| compound | space group | method | result |
|---|---|---|---|
| orthorhombic LaIrAl$_4$ | Cmcm, no. 63 | r2SCAN | N(E$_F$) with SOC 0.34 per eV per atom; cohesive energy E$_c$ including the spin-orbit interaction 4.83 eV per atom |
| rhombohedral Mn$_3$RhTe$_8$ | R$\bar{3}$m, no. 166 | r²SCAN+rVV10 | N(E$_F$) with SOC 0.36 per eV per atom |